| Compound | Symmetry | Theory | Cp(300 K) from r2SCAN [J/(mol K)] |
|---|---|---|---|
| LaCuO2 | P63/mmc | r2SCAN, quasi-harmonic to first order, at constant pressure, with the electrons' part, if any | 84.4 |
| CdMn4S5 | I4/m | r2SCAN, quasi-harmonic to first order, at constant pressure, with the electrons' part, if any | 242 |